{"formula": "C₄H₄O₄", "sg": "P2₁/c, monoclinic", "xc": "r²SCAN+rVV10 shifted to the HSE06 gap", "refractive index at 589 nm (at 32° from c)": 1.45, "refractive index at 589 nm (along b)": 1.71, "refractive index at 589 nm (at 57° from a)": 2.00}
{"formula": "RbHgSbSe3", "sg": "P21/c", "xc": "r²SCAN+rVV10 shifted to the HSE06 gap", "refractive index at 589 nm (nearly perpendicular to the bc plane)": 2.79, "refractive index at 589 nm (at 4° from c)": 3.07, "refractive index at 589 nm (along b)": 3.24}
{"formula": "C₇H₅N₃S₂", "sg": "P2₁/c, monoclinic", "xc": "r²SCAN+rVV10 shifted to the HSE06 gap", "refractive index at 589 nm (perpendicular to the ab plane)": 1.68, "refractive index at 589 nm (along a)": 2.28, "refractive index at 589 nm (along b)": 2.43}
{"formula": "Zn₂NdPrSb₂O₂", "sg": "P4mm, tetragonal", "xc": "r²SCAN shifted to the HSE06 gap", "refractive index at 589 nm (across c)": 3.84, "refractive index at 589 nm (along c)": 3.49}
{"formula": "C14H9MnO7", "sg": "P-1", "xc": "r²SCAN+rVV10 shifted to the HSE06 gap", "refractive index at 589 nm (at 52° from c)": 1.77, "refractive index at 589 nm (at 38° from b)": 1.86, "refractive index at 589 nm (at 53° from a)": 1.94}
{"formula": "VGa₂CaO₆", "sg": "C2/c, monoclinic", "xc": "r²SCAN+U shifted to the HSE06 gap", "refractive index at 589 nm (at 8° from a)": 1.82, "refractive index at 589 nm (along b)": 1.86, "refractive index at 589 nm (nearly perpendicular to the ab plane)": 1.92}
{"formula": "LiMn3Ti2O10", "sg": "P1", "xc": "r²SCAN+U shifted to the HSE06 gap", "refractive index at 589 nm (at 16° from b)": 2.27, "refractive index at 589 nm (at 4° from c)": 2.32, "refractive index at 589 nm (nearly perpendicular to the bc plane)": 2.51}
{"formula": "K3GaSb2", "sg": "Ibam", "xc": "r²SCAN+rVV10 shifted to the HSE06 gap", "refractive index at 589 nm (along a)": 3.37, "refractive index at 589 nm (along b)": 2.81, "refractive index at 589 nm (along c)": 3.51}
{"formula": "MnHf4(PO4)6", "sg": "R-3", "xc": "r²SCAN+U shifted to the HSE06 gap", "refractive index at 589 nm (across c)": 1.67, "refractive index at 589 nm (along c)": 1.68}
{"formula": "Cu₂BaCs₂H₆", "sg": "C2/m, monoclinic", "xc": "r²SCAN shifted to the HSE06 gap", "refractive index at 589 nm (at 47° from c)": 1.98, "refractive index at 589 nm (at 24° from a)": 2.03, "refractive index at 589 nm (along b)": 2.06}
{"formula": "SrNbO2N", "sg": "I4cm", "xc": "r²SCAN shifted to the HSE06 gap", "refractive index at 589 nm (across c)": 2.26, "refractive index at 589 nm (along c)": 2.57}
{"formula": "BiAc₂K₃Se₆", "sg": "C2/m, monoclinic", "xc": "r²SCAN shifted to the HSE06 gap + spin-orbit coupling", "refractive index at 589 nm (perpendicular to the ab plane)": 2.56, "refractive index at 589 nm (along b)": 2.80, "refractive index at 589 nm (along a)": 2.81}
{"formula": "Na₂SbF₆", "sg": "P4₂/mnm, tetragonal", "xc": "r²SCAN shifted to the HSE06 gap", "refractive index at 589 nm (across c)": 1.21, "refractive index at 589 nm (along c)": 1.31}
{"formula": "C₁₄H₁₇N₃O₄", "sg": "P1̄, triclinic", "xc": "r²SCAN+rVV10 shifted to the HSE06 gap", "refractive index at 589 nm (at 27° from a)": 1.54, "refractive index at 589 nm (at 34° from b)": 1.93, "refractive index at 589 nm (at 53° from c)": 2.37}
{"formula": "PuHg₃S₂Cl₆", "sg": "C2/m, monoclinic", "xc": "r²SCAN+rVV10 shifted to the HSE06 gap", "refractive index at 589 nm (nearly perpendicular to the ab plane)": 2.10, "refractive index at 589 nm (along b)": 2.30, "refractive index at 589 nm (at 6° from a)": 2.42}
{"formula": "CaBeB14", "sg": "Imma", "xc": "r²SCAN shifted to the HSE06 gap", "refractive index at 589 nm (along a)": 3.15, "refractive index at 589 nm (along b)": 3.07, "refractive index at 589 nm (along c)": 3.15}